Calculated properties

monoclinic Fe1 Na2 O8 Ra1 V2 [C2/m]
functional: r²SCAN+U
average QTAIM atomic volume of Na: 9.3 Å^3
average QTAIM atomic volume of Ra: 26.2 Å^3
average QTAIM atomic volume of Fe: 9.1 Å^3
average QTAIM atomic volume of V: 7.4 Å^3
average QTAIM atomic volume of O: 16.0 Å^3

rhombohedral Nd1 S2 Tl1 [R$\bar{3}$m], point defect Tl$_\text{i}$
functional: hybrid DFT (HSE06)
remark: 4f levels left out
donor level (+/0) above E$_{v}$: 1.42 eV
donor ionization energy (+/0): 0.74 eV
acceptor ionization energy (0/-): 1.55 eV
acceptor level (0/-) below E$_{c}$: 0.60 eV

triclinic C$_{24}$H$_{16}$Cd$_{2}$N$_{18}$ [P$\bar{1}$]
functional: r²SCAN+rVV10
B/G: 2.29
longitudinal acoustic velocity: 3.18 km s⁻¹
speed of sound (transverse waves): 1.67 km s⁻¹
average sound velocity: 1.87 km s⁻¹
characteristic Debye temperature Θ: 254 K
minimum lattice contribution to the thermal conductivity: 0.76 W m-1 K-1

rhombohedral C2 O6 Sr1 Zn1 [R$\bar{3}$], p-type conduction
functional: r²SCAN + SOC
maximum S²σ/τ at room temperature: 20 ×10¹⁰ W/(m K² s)
maximum S²σ/τ at 600 K: 29 ×10¹⁰ W/(m K² s)
maximum S²σ/τ at 900 K: 32 ×10¹⁰ W/(m K² s)

tetragonal Hf1 Nb1 Ni2 Si4 [P4mm]
functional: r²SCAN + SOC
Ni orbital magnetic moment (spin quantization axis along c): 0.031 μB
Nb orbital magnetic moment (spin quantization axis along a): -0.001 μB
Ni orbital magnetic moment (spin quantization axis along a): 0.020 μB

orthorhombic ordered Mg$_{0.7}$Zn$_{0.3}$O [Pmmm]
functional: a search for surface states (r²SCAN)
remark: may differ on a face or cut of like energy
calculated combined extension of occupied and unoccupied surface states into the gap: 0.37 eV
calculated energy by which filled surface states extend into the bandgap: 0.00 eV
calculated extent of unoccupied surface states into the band gap: 0.37 eV

monoclinic O4 Pd1 Te1 [C2/c]
functional: DFT-PBEsol
elastic Debye temperature θ$_{D}$: 258.8 K

monoclinic Fe$_{2}$C$_{2}$N$_{3}$H$_{3}$F$_{5}$ [C2/c]
functional: DFT (r2SCAN)
N(E$_{F}$): 0.17 per eV per atom

A-site-ordered perovskite GdCu$_{3}$Mn$_{4}$O$_{12}$
functional: r²SCAN+U
electric field gradient asymmetry η at the manganese nucleus: 0.00
modulus of the manganese nuclear quadrupole coupling e²Qq/h: 9.04 MHz
max. NQR freq. (Mn): 2.71 MHz
zz component of the O electric-field-gradient tensor in its principal axis system: -8.06 ×10²¹ V/m²
electric field gradient asymmetry η at the oxygen nucleus: 0.89
modulus of the oxygen nuclear quadrupole coupling e²Qq/h: 4.99 MHz

orthorhombic ordered FrBr$_{0.8}$I$_{0.2}$ [Immm]
functional: PET-MAD-S 1.6+D3(BJ) (machine-learned potential)
remark: doubtful: it relaxed to a cell whose proportions differ from the given one's by over 8%
E$_{f}$: -1.98 eV per atom

monoclinic HfO2 [P21/c], Al on Hf's site
functional: hybrid DFT (HSE06)
remark: the host may rearrange around Al_Hf(+1)
donor level (+/0) above E$_{v}$: 0.48 eV
donor ionization energy (+/0): 5.21 eV

monoclinic ordered PtSe$_{1.8}$Te$_{0.2}$ [Cm]
functional: DFT (LDA)
calculated band-gap energy: 0.00 eV